First-principles data

GeV4S8 in F-43m | r²SCAN | average frequency weighted by the Ge partial VDOS 198 cm^-1 | average frequency weighted by the V partial VDOS 227 cm^-1 | average frequency weighted by the S partial VDOS 267 cm^-1
Mg3N2 (magnesium nitride) in P63/mmc | r²SCAN | average frequency weighted by the Mg partial VDOS 324 cm^-1 | average frequency weighted by the N partial VDOS 471 cm^-1
Al2S14SiY6 in P3 | r²SCAN | average frequency weighted by the Y partial VDOS 136 cm^-1 | average frequency weighted by the Al partial VDOS 305 cm^-1 | average frequency weighted by the Si partial VDOS 398 cm^-1 | average frequency weighted by the S partial VDOS 248 cm^-1
MnO7P2Zn in P21/c | r2SCAN+U | average frequency weighted by the Zn partial VDOS 176 cm^-1 | average frequency weighted by the Mn partial VDOS 189 cm^-1 | average frequency weighted by the P partial VDOS 644 cm^-1 | average frequency weighted by the O partial VDOS 519 cm^-1
RhRuF6 (rhodium ruthenium fluoride) in R-3 | r²SCAN | average frequency weighted by the Rh partial VDOS 249 cm^-1 | average frequency weighted by the Ru partial VDOS 255 cm^-1 | average frequency weighted by the F partial VDOS 345 cm^-1
La-Au-Sn compound LaAuSn in F-43m | r²SCAN | average frequency weighted by the La partial VDOS 118 cm^-1 | average frequency weighted by the Au partial VDOS 72 cm^-1 | average frequency weighted by the Sn partial VDOS 107 cm^-1
K2NbCl6 (potassium niobium chloride) in P4/mnc | r2SCAN+rVV10 | average frequency weighted by the K partial VDOS 85 cm^-1 | average frequency weighted by the Nb partial VDOS 181 cm^-1 | average frequency weighted by the Cl partial VDOS 163 cm^-1
K2Hf2O5 (potassium hafnium oxide) in Pnna | r²SCAN | average frequency weighted by the K partial VDOS 136 cm^-1 | average frequency weighted by the Hf partial VDOS 162 cm^-1 | average frequency weighted by the O partial VDOS 413 cm^-1
CaCdGe in P-62m | r²SCAN | average frequency weighted by the Ca partial VDOS 168 cm^-1 | average frequency weighted by the Cd partial VDOS 92 cm^-1 | average frequency weighted by the Ge partial VDOS 139 cm^-1
Ba4B2ON4 in Cmce | r²SCAN | average frequency weighted by the Ba partial VDOS 94 cm^-1 | average frequency weighted by the B partial VDOS 782 cm^-1 | average frequency weighted by the O partial VDOS 283 cm^-1 | average frequency weighted by the N partial VDOS 433 cm^-1
K2VBr2F4 in Fmmm | r2SCAN+U | average frequency weighted by the K partial VDOS 116 cm^-1 | average frequency weighted by the V partial VDOS 319 cm^-1 | average frequency weighted by the Br partial VDOS 97 cm^-1 | average frequency weighted by the F partial VDOS 271 cm^-1
Cu6WSiS8 in P63mc | r²SCAN | average frequency weighted by the Cu partial VDOS 131 cm^-1 | average frequency weighted by the W partial VDOS 168 cm^-1 | average frequency weighted by the Si partial VDOS 371 cm^-1 | average frequency weighted by the S partial VDOS 285 cm^-1
C40 CrSi2 | r²SCAN | average frequency weighted by the Cr partial VDOS 307 cm^-1 | average frequency weighted by the Si partial VDOS 347 cm^-1
Tb3GaO6 (terbium gallium oxide) in Cmc21 | r²SCAN | average frequency weighted by the Tb partial VDOS 145 cm^-1 | average frequency weighted by the Ga partial VDOS 252 cm^-1 | average frequency weighted by the O partial VDOS 427 cm^-1
LuMoO4 in C2/c | r2SCAN+U | average frequency weighted by the Lu partial VDOS 129 cm^-1 | average frequency weighted by the Mo partial VDOS 256 cm^-1 | average frequency weighted by the O partial VDOS 448 cm^-1
RbCuBr3 (rubidium copper bromide) in I4/mmm | r2SCAN+rVV10 | centroid of the phonon DOS 96 cm^-1 | Debye temperature from the mean phonon frequency 184 K | largest phonon band gap 45 cm^-1 | zero-point energy (ZPE) 17.8 meV/atom | constant-volume specific heat capacity at 298 K 0.313 J/g·K